DFT results

According to DFT (r2SCAN), Ti4RuGe (P1) has a unit cell volume of 1152 Å³ and a number of atoms in the cell of 72.